DFT results

Calculations on CaLu2ZrO6 (space group R3) with DFT-PBEsol yield an average volume per atom of 13 A^3/atom.
With r2SCAN+U, we obtain for LaNiO2(O2) (space group P-1, #2) a stiffness coefficient c24 of -0.1 GPa, a stiffness coefficient c25 of 7.0 GPa, a stiffness coefficient c26 of -19.3 GPa, a stiffness coefficient c34 of -28.7 GPa, a stiffness coefficient c35 of 21.1 GPa and a stiffness coefficient c36 of -5.7 GPa.
Calculations on Ti3Mo2Co (space group P4/mmm, #123) with DFT (r2SCAN) yield an average volume per atom of 15 A^3/atom.
With DFT (r2SCAN), we obtain for the Mössbauer hyperfine parameters of 197Au in CuAu (space group Pm-3m, #221) a Mössbauer quadrupole splitting of gold of 0.00 mm/s.
With r2SCAN+rVV10, we obtain for Si0.9B0.1O1.3N0.43 glass (remark: a learned potential made the glass) a mean Born effective charge of boron of 1.95 e, a mean Born effective charge of nitrogen of -1.96 e, a mean Born effective charge of oxygen of -1.69 e and a mean Born effective charge of silicon of 3.17 e.
Calculations on Ba2CrO4 (space group P2_1/c, #14) with r2SCAN+U yield a mass per unit volume of 5.44 g cm⁻³ and an energy above the lowest-energy combination of other phases of -24 meV per atom.
With DFT (r2SCAN), we obtain for Na2Sn(C2O4)2 (space group C2/c, #15) a computed direct gap E_g,dir with spin-orbit coupling included of 3.16 eV.
Calculations on Hf2ZrCo (space group P4/mmm, #123) with r2SCAN + spin-orbit coupling yield a magneto-crystalline anisotropy energy density K_MCA of 1.06 MJ/m³, a magnetocrystalline energy of 0.51 meV per magnetic atom and a spin magnetisation of 0.18 T.
Calculations on AsBi3Se2Te4 (space group Imm2) with DFT (r2SCAN) yield an E_f of 0.0 eV per atom.
With r2SCAN+rVV10, we obtain for Au(111)/1L-BiOI an unrelaxed work of separation W_sep of 0.434 J/m2, a sheet-to-surface distance of 3.16 Å, a contact work function of 5.27 eV and a vacuum level shift on adding the 2D layer of -0.750 eV.
With r2SCAN shifted to the HSE06 gap + spin-orbit coupling, we obtain for Ba4BiScTi4O15 (space group Cmmm, #65) a refractive index for 589 nm light polarised parallel to the a-axis of 2.48, a refractive index n along [010] at λ = 589 nm of 2.50 and a refractive index at 589 nm for light polarized along c of 2.49.
Calculations on Ca2NiCu (space group P2_1/m, #11) with DFT (r2SCAN) yield a CIE 1976 lightness of 79, a CIE 1976 a* coordinate of -1, a b* value of 2 and a CIE 1976 a,b chroma of 2.
Calculations on C10H12CuN4O6 (space group P-1, #2) with hybrid DFT (HSE06) yield a computed E_gap of 3.6 eV.
With DFT-PBEsol, we obtain for KNaCa2Cl2Br4 (space group Amm2, #38) a lowest Γ-point phonon frequency excluding acoustic modes (imaginary reported as negative) of 33.60 cm^-1, a ⟨ε_∞⟩ of 3.100 and a mean long-wavelength refractive index of 1.761.
With DFT (r2SCAN), we obtain for PdP3O9 (space group P-1) (at 300 K) a κ_L of 4.7 W/m·K, a k_L (no isotope scattering) of 4.7 W/m·K, a lattice thermal conductivity at a crystallite size of 100 nm of 3.2 W/m·K, a lattice thermal diffusivity (D_lat) of 2.5 mm²/s, a volumetric heat capacity at constant volume of 1.85 MJ/(m³ K) and a specific-heat-weighted anharmonic phonon linewidth in percent of frequency of 1.6.
Calculations on Pt5InTe (space group P4/mmm) with DFT (r2SCAN) yield a spectral width of the indefinite-permittivity range of 0.00 eV and an average interband dielectric loss factor ε″ over the 800–2500 nm band of 37.